At the r2SCAN level, HfTiAl6 (P4/mmm) shows a C_abs/V of a small sphere in water (400–700 nm) of 14 μm²/μm³ and a C_abs/V of a small sphere in water (700–1350 nm) of 6.8 μm²/μm³. According to r2SCAN, LaMg11Pd (C2/m) has a C_abs/V of a small sphere in water (400–700 nm) of 15 μm²/μm³ and a C_abs/V of a small sphere in water (700–1350 nm) of 3.4 μm²/μm³. According to r2SCAN, Mg4AuSn2 (Cmmm) has a C_abs/V of a small sphere in water (400–700 nm) of 11 μm²/μm³ and a C_abs/V of a small sphere in water (700–1350 nm) of 5.4 μm²/μm³. At the r2SCAN level, EuC10 (Im-3) shows a C_abs/V of a small sphere in water (400–700 nm) of 24 μm²/μm³ and a C_abs/V of a small sphere in water (700–1350 nm) of 3.9 μm²/μm³. At the r2SCAN level, PtAu2 (I4/mmm) shows a C_abs/V of a small sphere in water (400–700 nm) of 19 μm²/μm³ and a C_abs/V of a small sphere in water (700–1350 nm) of 4.6 μm²/μm³. According to r2SCAN, TaAl2 (Cmcm) has a C_abs/V of a small sphere in water (400–700 nm) of 13 μm²/μm³ and a C_abs/V of a small sphere in water (700–1350 nm) of 5.1 μm²/μm³. At the r2SCAN level, Sc2TiCu (P4/mmm) shows a C_abs/V of a small sphere in water (400–700 nm) of 22 μm²/μm³ and a C_abs/V of a small sphere in water (700–1350 nm) of 5.3 μm²/μm³. According to r2SCAN, Ba3AgAu3 (Imm2) has a C_abs/V of a small sphere in water (400–700 nm) of 35 μm²/μm³ and a C_abs/V of a small sphere in water (700–1350 nm) of 8.0 μm²/μm³. At the r2SCAN level, SrAu3Zn (I4mm) shows a C_abs/V of a small sphere in water (400–700 nm) of 27 μm²/μm³ and a C_abs/V of a small sphere in water (700–1350 nm) of 4.7 μm²/μm³. According to r2SCAN, Ti4InC3 (P63/mmc) has a C_abs/V of a small sphere in water (400–700 nm) of 12 μm²/μm³ and a C_abs/V of a small sphere in water (700–1350 nm) of 4.5 μm²/μm³. At the r2SCAN level, Ca3Pa2ZrN6 (C2/m) shows a C_abs/V of a small sphere in water (400–700 nm) of 8.9 μm²/μm³ and a C_abs/V of a small sphere in water (700–1350 nm) of 17 μm²/μm³. At the r2SCAN level, Sc4Mg (I4/m) shows a C_abs/V of a small sphere in water (400–700 nm) of 25 μm²/μm³ and a C_abs/V of a small sphere in water (700–1350 nm) of 6.8 μm²/μm³. At the r2SCAN level, AgNi4Se8 (F-43m) shows a C_abs/V of a small sphere in water (400–700 nm) of 23 μm²/μm³ and a C_abs/V of a small sphere in water (700–1350 nm) of 5.9 μm²/μm³. At the r2SCAN level, Y2CuGa2 (C2/m) shows a C_abs/V of a small sphere in water (400–700 nm) of 21 μm²/μm³ and a C_abs/V of a small sphere in water (700–1350 nm) of 6.2 μm²/μm³. At the r2SCAN level, AgMnS2 (P6_3/mmc) shows a C_abs/V of a small sphere in water (400–700 nm) of 14 μm²/μm³ and a C_abs/V of a small sphere in water (700–1350 nm) of 9.8 μm²/μm³. At the r2SCAN level, LaNiAl4 (Cmcm) shows a C_abs/V of a small sphere in water (400–700 nm) of 13 μm²/μm³ and a C_abs/V of a small sphere in water (700–1350 nm) of 4.7 μm²/μm³. At the r2SCAN level, TiNi2B4 (Immm) shows a C_abs/V of a small sphere in water (400–700 nm) of 15 μm²/μm³ and a C_abs/V of a small sphere in water (700–1350 nm) of 3.9 μm²/μm³. At the r2SCAN level, AgAu8Ge2 (C2/m) shows a C_abs/V of a small sphere in water (400–700 nm) of 20 μm²/μm³ and a C_abs/V of a small sphere in water (700–1350 nm) of 2.9 μm²/μm³. According to r2SCAN, Cu5Sn (C2) has a C_abs/V of a small sphere in water (400–700 nm) of 23 μm²/μm³ and a C_abs/V of a small sphere in water (700–1350 nm) of 2.2 μm²/μm³. At the r2SCAN+rVV10 level, Sr2LaSb2 (P-3m1) shows a C_abs/V of a small sphere in water (400–700 nm) of 12 μm²/μm³ and a C_abs/V of a small sphere in water (700–1350 nm) of 3.8 μm²/μm³. At the r2SCAN level, MgVRuIr (F-43m) shows a C_abs/V of a small sphere in water (400–700 nm) of 6.6 μm²/μm³ and a C_abs/V of a small sphere in water (700–1350 nm) of 1.6 μm²/μm³. According to r2SCAN, PrNi4Cd (F-43m) has a C_abs/V of a small sphere in water (400–700 nm) of 19 μm²/μm³ and a C_abs/V of a small sphere in water (700–1350 nm) of 4.0 μm²/μm³. At the r2SCAN level, Ni9SiSb2 (P4/mmm) shows a C_abs/V of a small sphere in water (400–700 nm) of 20 μm²/μm³ and a C_abs/V of a small sphere in water (700–1350 nm) of 3.0 μm²/μm³. At the r2SCAN level, BaPt2Ga (P6_3/mmc) shows a C_abs/V of a small sphere in water (400–700 nm) of 24 μm²/μm³ and a C_abs/V of a small sphere in water (700–1350 nm) of 4.5 μm²/μm³. At the r2SCAN level, Y3Sc2In3 (Immm) shows a C_abs/V of a small sphere in water (400–700 nm) of 16 μm²/μm³ and a C_abs/V of a small sphere in water (700–1350 nm) of 4.9 μm²/μm³. According to r2SCAN, Sr2AuSn (P4/mmm) has a C_abs/V of a small sphere in water (400–700 nm) of 30 μm²/μm³ and a C_abs/V of a small sphere in water (700–1350 nm) of 5.4 μm²/μm³. According to r2SCAN, Ca2MgPt3Zn4 (P-4m2) has a C_abs/V of a small sphere in water (400–700 nm) of 24 μm²/μm³ and a C_abs/V of a small sphere in water (700–1350 nm) of 4.7 μm²/μm³. According to r2SCAN, Mg3Cu4Al2 (C2/m) has a C_abs/V of a small sphere in water (400–700 nm) of 19 μm²/μm³ and a C_abs/V of a small sphere in water (700–1350 nm) of 2.4 μm²/μm³. According to r2SCAN, alpha-ThSi2-type lanthanum disilicide (I4_1/amd) has a C_abs/V of a small sphere in water (400–700 nm) of 17 μm²/μm³ and a C_abs/V of a small sphere in water (700–1350 nm) of 5.9 μm²/μm³. At the r2SCAN+rVV10 level, BaP5 (P2_1/m) shows a C_abs/V of a small sphere in water (400–700 nm) of 7.2 μm²/μm³ and a C_abs/V of a small sphere in water (700–1350 nm) of 3.3 μm²/μm³. At the r2SCAN level, Sr2Mg6Ga3 (P-62m) shows a C_abs/V of a small sphere in water (400–700 nm) of 20 μm²/μm³ and a C_abs/V of a small sphere in water (700–1350 nm) of 5.7 μm²/μm³. According to r2SCAN, Ta3FeRu2 (Cmmm) has a C_abs/V of a small sphere in water (400–700 nm) of 9.7 μm²/μm³ and a C_abs/V of a small sphere in water (700–1350 nm) of 4.4 μm²/μm³.